First-principles data

At the r2SCAN level, hexagonal LaMg3Zn3 (space group P63/m) shows a magnitude of CQ(Mg) of 2.80 MHz, a highest NQR transition frequency for Mg of 0.795 MHz, a principal EFG component Vzz at the Zn site of 4.63 ×10²¹ V/m², an EFG asymmetry parameter η at the Zn site of 0.24, a magnitude of CQ(Zn) of 13.7 MHz and a highest NQR transition frequency for Zn of 4.06 MHz. At the r2SCAN+rVV10 level, cubic Cs2ReBr6 (space group Fm-3m) shows a magnitude of CQ(Br) of 239 MHz and a highest NQR transition frequency for Br of 120 MHz.